DFT results

La3Ni2 (R-3c, #167) by DFT-r2SCAN → energy above the convex hull 47 meV/atom, energy of cohesion 4.40 eV per atom, electronic density of states at the Fermi level N(EF) 0.69 per eV per atom, Sommerfeld parameter γ from the bare DOS at EF 8.15 mJ/(mol K²), D_calc 6.53 g/cc
AlCo3 (Pm-3m) by PBEsol+DMFT → γel 41.72 mJ/(mol K²)
SrTiPt2 (Cmmm, #65) by PBEsol+DMFT → γel 8.176 mJ/(mol K²)
KAg2NpBr8 (P-1, #2) by r2SCAN+U → energy above the convex hull 33 meV/atom, electronic density of states at the Fermi level N(EF) 0.16 per eV per atom, Sommerfeld parameter γ from the bare DOS at EF 4.4 mJ/(mol K²), D_calc 4.56 g/cc, density of states at the Fermi level with spin-orbit coupling 0.16 per eV per atom
HfZn3 (Cmcm, #63) by DFT-r2SCAN → energy above the convex hull 5 meV/atom, energy of cohesion 2.93 eV per atom, electronic density of states at the Fermi level N(EF) 0.34 per eV per atom, Sommerfeld parameter γ from the bare DOS at EF 3.20 mJ/(mol K²), D_calc 9.91 g/cc, spin-orbit-corrected formation energy per atom -0.236 eV per atom
Ti3Cu4 (I4/mmm, #139), (001) biaxial strain, ε = -2% by PBEsol+DMFT → γel 15.575 mJ/(mol K²)
Rb2KAg9Au6 (P6/mmm, #191) by r2SCAN, harmonic → edge wavenumber ratio ν_high/ν_low for the first gap in the r2SCAN lattice vibration spectrum (1 in the absence of a gap) 1, zero-point energy EZP from r2SCAN phonons 17.6 meV/atom, r2SCAN phonon entropy Sph(298 K) 853 J/(mol K)
CoTi2Se4(110) slab (C2/m, #12), film thickness 10.0 Å by PBEsol+DMFT → γel 37.156 mJ/(mol K²)
Co2N (Pnnm, #58) by DFT-r2SCAN → specific heat capacity at room temperature 0.495 J/(g K), electronic contribution to the heat capacity 1.5 J/(mol K)
SrBe2PAs (I4mm, #107) by PET-OMAD-S (machine-learned potential) → S at 298.15 K 131.60 J/(mol K)
ScCo (Pm-3m) by r2SCAN, harmonic → edge wavenumber ratio ν_high/ν_low for the first gap in the r2SCAN lattice vibration spectrum (1 in the absence of a gap) 1, zero-point energy EZP from r2SCAN phonons 35.9 meV/atom, r2SCAN phonon entropy Sph(298 K) 57.4 J/(mol K)
BaSr2As4 (Fdd2, #43) by r2SCAN+rVV10 → CV at 50 K 78.4 J/(mol K), CV at 100 K 135.1 J/(mol K), CV at 200 K 162.4 J/(mol K), CV at 298 K 168.7 J/(mol K), CV at 600 K 172.9 J/(mol K), CV at 1000 K 174.3 J/(mol K)
Pd3Al2 (P63/mmc) by DFT-r2SCAN → energy above the convex hull 159 meV/atom, energy of cohesion 4.60 eV per atom, electronic density of states at the Fermi level N(EF) 0.23 per eV per atom, Sommerfeld parameter γ from the bare DOS at EF 2.70 mJ/(mol K²), D_calc 7.66 g/cc
EuOs4B4 (P42/n, #86) by DFT-r2SCAN → energy above the convex hull 0.0 meV/atom, energy of cohesion 6.97 eV per atom, electronic density of states at the Fermi level N(EF) 0.64 per eV per atom, Sommerfeld parameter γ from the bare DOS at EF 13.50 mJ/(mol K²), D_calc 13.87 g/cc, spin-orbit-corrected formation energy per atom -0.355 eV per atom
CoNi3Cu2 (P2/m, #10) by PBEsol+DMFT → γel 116.16 mJ/(mol K²)
Y3Mg2TiS8 (R-3m, #166) by DFT-r2SCAN → CV at 50 K 64 J/(mol K), CV at 100 K 176 J/(mol K), CV at 200 K 284 J/(mol K), CV at 298 K 316 J/(mol K), CV at 600 K 340 J/(mol K), CV at 1000 K 346 J/(mol K)
RhPt3B (Immm) by DFT-r2SCAN → energy above the convex hull 97 meV/atom, energy of cohesion 5.86 eV per atom, electronic density of states at the Fermi level N(EF) 0.90 per eV per atom, Sommerfeld parameter γ from the bare DOS at EF 10.55 mJ/(mol K²), D_calc 16.91 g/cc, spin-orbit-corrected formation energy per atom -0.112 eV per atom
InAl2As3 (Pmn21) by DFT-r2SCAN → softest optical mode frequency at q = 0 (negative if unstable) 49.47 cm^-1, average linear thermal expansion coefficient at room temperature 4.463 ×10⁻⁶ K⁻¹, mode-averaged Grüneisen parameter at room temperature 0.610, molar heat capacity at constant pressure and 300 K 135.84 J/(mol K), S at 298.15 K 184.44 J/(mol K)
Ba2AuZnN (P21/m) by r2SCAN+rVV10 → energy above the convex hull 53 meV/atom, energy of cohesion 3.55 eV per atom, electronic density of states at the Fermi level N(EF) 0.58 per eV per atom, Sommerfeld parameter γ from the bare DOS at EF 6.85 mJ/(mol K²), D_calc 7.07 g/cc, spin-orbit-corrected formation energy per atom -0.601 eV per atom
YBi2O4Cl (P4/mmm, #123) by DFT-r2SCAN → vibrational contribution to the entropy at 50 K 21.6 J/(mol K), vibrational contribution to the entropy at 100 K 68.0 J/(mol K), vibrational contribution to the entropy at 200 K 149.6 J/(mol K), vibrational contribution to the entropy at 298 K 212.8 J/(mol K), vibrational contribution to the entropy at 600 K 340.0 J/(mol K), vibrational contribution to the entropy at 1000 K 439.2 J/(mol K)
Ag2AuSbTe4 (P2/m, #10) by r2SCAN+rVV10 → energy above the convex hull 37 meV/atom, energy of cohesion 2.93 eV per atom, electronic density of states at the Fermi level N(EF) 0.35 per eV per atom, Sommerfeld parameter γ from the bare DOS at EF 6.48 mJ/(mol K²), D_calc 8.24 g/cc, spin-orbit-corrected formation energy per atom -0.048 eV per atom
SrRu2AsP (I4mm, #107) by DFT-r2SCAN → energy above the convex hull 0.0 meV/atom, energy of cohesion 5.04 eV per atom, electronic density of states at the Fermi level N(EF) 0.33 per eV per atom, Sommerfeld parameter γ from the bare DOS at EF 3.85 mJ/(mol K²), D_calc 6.88 g/cc
Sc2FeGa4Sn2 (I4/mmm, #139), (001) biaxial strain, ε = -0.75% by PBEsol+DMFT → γel 6.174 mJ/(mol K²)
FeRu4ZnGa2 (P4/mmm, #123) by DFT-r2SCAN → energy above the convex hull 43 meV/atom, energy of cohesion 4.81 eV per atom, electronic density of states at the Fermi level N(EF) 0.88 per eV per atom, Sommerfeld parameter γ from the bare DOS at EF 16.64 mJ/(mol K²), D_calc 10.4 g/cc